DFT results

DFT (r2SCAN) run on YZrP (Pnma) finished: magnetic moment per formula unit = 0.00 μB
r2SCAN+rVV10 run on calcium-ferrite-type CaGa2O4 finished: magnetic moment per formula unit = 0.00 μB
r2SCAN+U run on monoclinic AgCr(SO4)2 (C2/m, no. 12) finished: magnetic moment per formula unit = 0.00 μB
DFT-LDA run on orthorhombic Co4Ni (Immm, no. 71) finished: magnetic moment per formula unit = 7.28 μB
optB86b-vdW run on cubic MnSn (P213, no. 198) (remark: another spin order may be lower) finished: magnetic moment per formula unit = 2.95 μB
DFT (r2SCAN) run on orthorhombic Co3Ga2Ge (Cmmm, no. 65) finished: magnetic moment per formula unit = 1.93 μB
DFT (r2SCAN) run on rhombohedral CoPt3 (R-3m, no. 166) finished: magnetic moment per formula unit = 3.07 μB
DFT (r2SCAN) run on monoclinic Zr36Au17C17PS (Cm, no. 8) finished: magnetic moment per formula unit = 0.00 μB